Compound & Space group & System & Method & Result \\
\hline
Ti$_2$NbPt & Ama2 & - & r²SCAN & electric field gradient (EFG) V$_{zz}$ at niobium nuclei 14.2 ×10²¹ V/m²; asymmetry parameter of the electric field gradient at Nb 0.10; magnitude of e²qQ/h at the Nb site 110 MHz; highest nuclear quadrupole resonance frequency of niobium 18.2 MHz \\
CsAuHgTe$_2$ & Cmme & - & r²SCAN+D3(BJ)-ATM & ΔH$_f$ -0.55 eV/atom \\
Zr$_3$(AsO$_4$)$_4$(O$_2$)$_2$ & P$\bar{1}$ & (010) surface, O-terminated, with O and O beneath & r²SCAN & out-of-plane displacement of outer oxygen atoms (positive away from the slab centre) -0.02 Å \\
SrAg$_5$Bi$_3$ & P3 & - & r²SCAN & net spin moment 0.00 Bohr magnetons per atom \\